{"compound": "GdU2O6F", "space_group": "Aem2", "method": "r2SCAN meta-GGA", "remark": "the magnetic order is undecided", "maximum local moment m_max [μB]": 6.88, "saturation magnetization [T]": 0.85, "energetic preference for ferromagnetism over the lowest-lying alternative ordering [meV per magnetic atom]": 1}
{"compound": "Li2GdBiI6", "space_group": "P21/m", "method": "r²SCAN+D4", "remark": "the magnetic order is undecided", "maximum local moment m_max [μB]": 6.99, "saturation magnetization [T]": 0.00, "energetic preference for ferromagnetism over the lowest-lying alternative ordering [meV per magnetic atom]": 0.0}
{"compound": "Sc6Fe14Co8Al", "space_group": "No. 225", "method": "r2SCAN meta-GGA", "maximum local moment m_max [μB]": 2.86, "saturation magnetization [T]": 1.31, "spin polarization ratio at the Fermi energy (absolute value) [%]": 24, "energetic preference for ferromagnetism over the lowest-lying alternative ordering [meV per magnetic atom]": 102}
{"compound": "Mn2Ga2S5", "space_group": "P-3m1", "method": "r²SCAN+rVV10", "maximum local moment m_max [μB]": 4.26, "saturation magnetization [T]": 0.00, "energetic preference for ferromagnetism over the lowest-lying alternative ordering [meV per magnetic atom]": -61}
{"compound": "cubic perovskite PbMoO3", "method": "r²SCAN+rVV10", "maximum local moment m_max [μB]": 0.82, "saturation magnetization [T]": 0.00, "spin polarization ratio at the Fermi energy (absolute value) [%]": 0.0, "energetic preference for ferromagnetism over the lowest-lying alternative ordering [meV per magnetic atom]": -135}
{"compound": "Ba4Cu3WO12", "space_group": "R-3m", "method": "r2SCAN meta-GGA", "maximum local moment m_max [μB]": 0.95, "saturation magnetization [T]": 0.00, "energetic preference for ferromagnetism over the lowest-lying alternative ordering [meV per magnetic atom]": -18}
{"compound": "MnPa2O6", "space_group": "No. 71", "method": "r²SCAN+U", "maximum local moment m_max [μB]": 4.43, "saturation magnetization [T]": 0.00, "energetic preference for ferromagnetism over the lowest-lying alternative ordering [meV per magnetic atom]": -2.9}
{"compound": "Ag2CuO2", "space_group": "No. 71", "method": "HSE06 hybrid DFT", "maximum local moment m_max [μB]": 0.68, "saturation magnetization [T]": 0.00}